Calculated properties

r2SCAN predicts that Zr6NiZn2 (P-62m) (remark: metallic, and in good metals electrons carry most of the heat) has a Pugh's ductility index (B/G) of 2.35, a longitudinal wave speed c$_L$ of 4.87 km/s, a transverse speed of sound of 2.54 km/s, a mean sound velocity v$_m$ of 2.84 km/s, a θ$_{Debye}$ of 313 K and a κ$_{min}$ of 0.76 W/m-K.
r²SCAN+U predicts that MgNi2O3(O2) (Cmcm) (remark: metallic, and in good metals electrons carry most of the heat) has a Pugh's ductility index (B/G) of 2.36, a longitudinal wave speed c$_L$ of 5.77 km/s, a transverse speed of sound of 3.00 km/s, a mean sound velocity v$_m$ of 3.36 km/s, a θ$_{Debye}$ of 423 K and a κ$_{min}$ of 1.2 W/m-K.
r2SCAN predicts that AlAuPdZr (P6$_3$mc) (remark: metallic, and in good metals electrons carry most of the heat) has a Pugh's ductility index (B/G) of 2.46, a longitudinal wave speed c$_L$ of 4.93 km/s, a transverse speed of sound of 2.53 km/s, a mean sound velocity v$_m$ of 2.84 km/s, a θ$_{Debye}$ of 324 K and a κ$_{min}$ of 0.82 W/m-K.
r²SCAN+rVV10 predicts that Ca$_6$S$_5$ (C2/m) has a Pugh's ductility index (B/G) of 1.41, a longitudinal wave speed c$_L$ of 6.52 km/s, a transverse speed of sound of 3.93 km/s, a mean sound velocity v$_m$ of 4.35 km/s, a θ$_{Debye}$ of 444 K and a κ$_{min}$ of 0.94 W/m-K.
r2SCAN gives AgGa$_4$Pt$_3$Sr$_2$ (P-4m2) (remark: metallic, and in good metals electrons carry most of the heat) a Pugh's ductility index (B/G) of 4.28, a longitudinal wave speed c$_L$ of 3.66 km/s, a transverse speed of sound of 1.55 km/s, a mean sound velocity v$_m$ of 1.75 km/s, a θ$_{Debye}$ of 191 K and a κ$_{min}$ of 0.51 W/m-K.
r2SCAN gives ordered LaGe$_{0.25}$Si$_{0.75}$ (Cm) (remark: metallic, and in good metals electrons carry most of the heat) a Pugh's ductility index (B/G) of 1.52, a longitudinal wave speed c$_L$ of 4.65 km/s, a transverse speed of sound of 2.75 km/s, a mean sound velocity v$_m$ of 3.05 km/s, a θ$_{Debye}$ of 306 K and a κ$_{min}$ of 0.64 W/m-K.
r2SCAN gives Rh$_4$SiZn$_2$Zr (P4/mmm) (remark: metallic, and in good metals electrons carry most of the heat) a Pugh's ductility index (B/G) of 2.55, a longitudinal wave speed c$_L$ of 5.71 km/s, a transverse speed of sound of 2.90 km/s, a mean sound velocity v$_m$ of 3.25 km/s, a θ$_{Debye}$ of 401 K and a κ$_{min}$ of 1.1 W/m-K.
r²SCAN+U predicts that BiCaCr$_2$O$_8$ (F222) has a Pugh's ductility index (B/G) of 3.10, a longitudinal wave speed c$_L$ of 5.44 km/s, a transverse speed of sound of 2.58 km/s, a mean sound velocity v$_m$ of 2.90 km/s, a θ$_{Debye}$ of 360 K and a κ$_{min}$ of 1.0 W/m-K.
r2SCAN gives Co$_5$TaTi$_4$ (P4/mmm) (remark: metallic, and in good metals electrons carry most of the heat) a Pugh's ductility index (B/G) of 1.95, a longitudinal wave speed c$_L$ of 5.93 km/s, a transverse speed of sound of 3.27 km/s, a mean sound velocity v$_m$ of 3.65 km/s, a θ$_{Debye}$ of 455 K and a κ$_{min}$ of 1.2 W/m-K.
r2SCAN predicts that Al$_2$MgSc$_3$ (P4/mmm) (remark: metallic, and in good metals electrons carry most of the heat) has a Pugh's ductility index (B/G) of 1.66, a longitudinal wave speed c$_L$ of 6.59 km/s, a transverse speed of sound of 3.81 km/s, a mean sound velocity v$_m$ of 4.22 km/s, a θ$_{Debye}$ of 460 K and a κ$_{min}$ of 1.1 W/m-K.
r2SCAN gives MoCr2Ga (Ama2) (remark: metallic, and in good metals electrons carry most of the heat) a Pugh's ductility index (B/G) of 1.29, a longitudinal wave speed c$_L$ of 5.72 km/s, a transverse speed of sound of 3.53 km/s, a mean sound velocity v$_m$ of 3.90 km/s, a θ$_{Debye}$ of 484 K and a κ$_{min}$ of 1.2 W/m-K.
r2SCAN predicts that Au$_3$Rh$_3$Sc$_2$ (Pmmm) (remark: metallic, and in good metals electrons carry most of the heat) has a Pugh's ductility index (B/G) of 2.38, a longitudinal wave speed c$_L$ of 4.60 km/s, a transverse speed of sound of 2.39 km/s, a mean sound velocity v$_m$ of 2.67 km/s, a θ$_{Debye}$ of 315 K and a κ$_{min}$ of 0.82 W/m-K.